DFT results

formula	space group	theory	remark	result
trigonal Ca₂CN₂F₂	P-3m1, trigonal	PET-MAD-S 1.6 (machine-learned potential)	-	unit cell volume (Z = 1) 99.68 Å³
orthorhombic Ag₃Zn₃Sn₂	Pmm2, orthorhombic	PBE	-	unit cell volume 155.9 Å³; number of atoms in the cell 8; volume per atom 19.48 Å³
tetragonal Ruddlesden-Popper Sr₃Hf₂O₇	-	r2SCAN	-	unit cell volume (Z = 2) 352.7 Å³
orthorhombic ordered Zr₀.₂₅Hf₀.₇₅N	Cmmm, orthorhombic	PBE	-	unit cell volume (16 atoms) 188.5 Å³
trigonal AlPSiS	P3m1, trigonal	PET-OMAD-S+D3(BJ) (machine-learned potential)	-	unit cell volume 77.79 Å³; number of atoms in the cell 4; volume per atom 19.45 Å³
tetragonal SrCuSF	P4/nmm, tetragonal	SevenNet-0 (machine-learned potential)	-	unit cell volume (Z = 2) 137.1 Å³
InBPAs	P3m1	PET-OMAD-S (machine-learned potential)	-	unit cell volume 76.25 Å³; number of atoms in the cell 4
tetragonal MnCo₃Ni₄Al₈	I4/mmm, tetragonal	r2SCAN	doubtful	unit cell volume 382.5 Å³; number of formula units Z 2